* ordered In0.75Ga0.25Sb (space group P-43m, no. 215): DFT-PBEsol volume of the conventional unit cell (8 atoms) 264.6 Å³, volume per atom 33.07 Å³
* coloradoite (HgTe): DFT-r2SCAN volume of the conventional unit cell (Z = 4) 284.6 Å³
* Na2Ca(O2)2 (space group C2/c, no. 15): DFT-r2SCAN volume of the conventional unit cell (Z = 4) 354.5 Å³, volume per atom 12.66 Å³
* Hf4ZrC4 (space group P-1): DFT-r2SCAN volume of the conventional unit cell (18 atoms) 252.0 Å³
* Zr-Pd-Sn compound ZrPdSn (space group F-43m, no. 216): PET-OMat-S (machine-learned potential) volume of the conventional unit cell 260.7 Å³, number of atoms in the cell 12
* CaZr2TeO8 (space group Cmmm, no. 65): HSEsol volume of the conventional unit cell 299.3 Å³, number of formula units Z 2
* FrZnCmTe3 (space group Cmcm, no. 63): r²SCAN+rVV10 volume of the conventional unit cell (24 atoms) 894.2 Å³
* CmBr2 (space group P63/mmc, no. 194): r²SCAN+rVV10 volume of the conventional unit cell 182.1 Å³, number of atoms in the cell 6, volume per atom 30.35 Å³
* Cr-Pt compound CrPt3 (space group P63/mmc, no. 194): DFT-r2SCAN volume of the conventional unit cell (Z = 2) 119.4 Å³
* GeBrCl (space group Pnma, no. 62): r²SCAN+rVV10 volume of the conventional unit cell 337.0 Å³, number of atoms in the cell 12
* rhodium molybdenum telluride RhMo2Te4 (space group P-1, no. 2): r²SCAN+rVV10 volume of the conventional unit cell (Z = 4) 705.6 Å³, volume per atom 25.20 Å³
* magnesium zinc gallium oxide MgZnGa4O8 (space group F-43m, no. 216): DFT-PBE volume of the conventional unit cell 605.6 Å³, number of formula units Z 4
* YGe2 (space group Cmcm): DFT-r2SCAN volume of the conventional unit cell 257.9 Å³, number of formula units Z 4
* YInHfTe5 (space group P-1): r²SCAN+rVV10 volume of the conventional unit cell 1084 Å³, number of atoms in the cell 32
* Fe-Co-Pt compound FeCoPt (space group P63/mmc, no. 194): DFT (LDA) volume of the conventional unit cell (6 atoms) 72.46 Å³
* niobium molybdenum tin hydride Nb2MoSnH2 (space group P42/mmc, no. 131): DFT-r2SCAN volume of the conventional unit cell 154.7 Å³, number of atoms in the cell 12